{"compound": "cubic Al1 In1 N2 Ti6", "space_group": "Fm-3m", "method": "HSE06", "volume of the unit cell [Å³]": 562.8, "number of formula units Z": 4}
{"compound": "orthorhombic Ta1 Ti1 W2", "space_group": "Imm2", "method": "PBEsol", "cell volume (Z = 2) [Å³]": 129.3}
{"compound": "hexagonal Ni1 O6 Sn1 Zr1", "space_group": "P6_322", "method": "r²SCAN+U+rVV10", "unit cell volume [Å³]": 200.2, "number of formula units Z": 2}
{"compound": "monoclinic S3 Sn1 Sr2", "space_group": "C2/c", "method": "PBEsol", "conventional cell volume [Å³]": 623.2, "number of formula units Z": 4, "volume per atom [Å³]": 25.96}
{"compound": "trigonal Al1 As2 B1", "space_group": "P3m1", "method": "PBEsol", "unit cell volume [Å³]": 72.45, "number of formula units Z": 1, "volume per atom [Å³]": 18.11}
{"compound": "SrCa(O2)2", "space_group": "P4/mmm", "method": "r2SCAN", "cell volume [Å³]": 77.82, "number of atoms in the cell": 6, "volume per atom [Å³]": 12.97}
{"compound": "trigonal Co1 Pd1 Sb2", "space_group": "P-3m1", "method": "r²SCAN+rVV10", "volume of the unit cell (4 atoms) [Å³]": 73.12}
{"compound": "orthorhombic Br2 I2 Rb1 Tl1", "space_group": "Pnna", "method": "HSE06", "cell volume V (Z = 4) [Å³]": 1121}
{"compound": "tetragonal Co1 Cu1 Mo2 Ni4", "space_group": "P4/mmm", "method": "PET-OMat-S (machine-learned potential)", "volume of the unit cell [Å³]": 96.19, "number of formula units Z": 1}
{"compound": "Ta2Ru5As", "space_group": "Pbam", "method": "PET-MAD-S 1.6 (machine-learned potential)", "unit cell volume (Z = 2) [Å³]": 233.7}
{"compound": "monoclinic Ag2 Al1 Zn1", "space_group": "Cm", "method": "r2SCAN", "unit cell volume [Å³]": 127.3, "number of formula units Z": 2}
{"compound": "rhombohedral Mo2 W5", "space_group": "R-3m", "method": "r²SCAN+SOC", "conventional cell volume (hexagonal axes) [Å³]": 332.6, "number of atoms in the cell": 21}